First-principles data

crystal  symmetry  theory  K0 [GPa]
MgO2V  R-3m  r2SCAN meta-GGA  178
Ag3HfNaSe4  P-43m  DFT-LDA  42